Simulation summary

Calculations on ZrTiSnO6 in P42nm with DFT (r2SCAN) yield a largest longitudinal e of 0.43 C/m², a largest longitudinal d of 1.2 pC/N, a largest shear d of 2.0 pC/N, a size of hydrostatic d of 2.3 pC/N, a largest longitudinal g of 3.5 mV m/N and a largest thickness coupling k2 of 0.1 %. Calculations on monoclinic ordered ZnTe₀.₅S₀.₅ in Cm, no. 8 with DFT (r2SCAN) yield a largest longitudinal e of 0.07 C/m², a largest longitudinal d of 0.7 pC/N, a largest shear d of 1.0 pC/N, a size of hydrostatic d of 0.7 pC/N, a largest longitudinal g of 7.8 mV m/N and a largest thickness coupling k2 of 0.1 %.